[PBEsol] Hg1 In2 Te4 (space group I-42m), on the r2SCAN+rVV10 structure (remark: on the structure from r²SCAN+rVV10, of the electrons alone, at long wavelengths): refractive index = 3.46, optical birefringence = 0.0693